First-principles data

crystal, space group, functional, remark, bulk modulus divided by modulus of rigidity, longitudinal sound velocity v_L [km s⁻¹], transverse elastic wave velocity v_t [km s⁻¹], v_m [km s⁻¹], Debye temperature θ_D [K], amorphous limit of the lattice thermal conductivity [W/(m K)]
VNiP2, No. 62, DFT-r2SCAN, "metallic, and in good metals electrons carry most of the heat", 1.63, 7.60, 4.41, 4.90, 633, 1.7
Cs2U3(HPO3)4(PO4)2, C2/m, r2SCAN+U, -, 2.37, 3.38, 1.75, 1.96, 233, 0.61
Sc2Mg2PtAuZn2, No. 115, DFT-r2SCAN, "metallic, and in good metals electrons carry most of the heat", 2.36, 4.40, 2.29, 2.56, 294, 0.74
Zr3Ru2Zn, No. 123, DFT-r2SCAN, "metallic, and in good metals electrons carry most of the heat", 2.13, 5.53, 2.97, 3.32, 379, 0.94
VSn, No. 191, DFT-r2SCAN, "metallic, and in good metals electrons carry most of the heat", 1.30, 5.05, 3.11, 3.43, 374, 0.84
K2MgZn2Se4, No. 12, r2SCAN+rVV10, -, 1.74, 3.82, 2.18, 2.42, 248, 0.54
C12H6N4, No. 2, r2SCAN+rVV10, -, 2.35, 4.18, 2.18, 2.44, 334, 1.0
PdS2, C2/m, r2SCAN+rVV10, -, 2.57, 3.81, 1.93, 2.16, 242, 0.60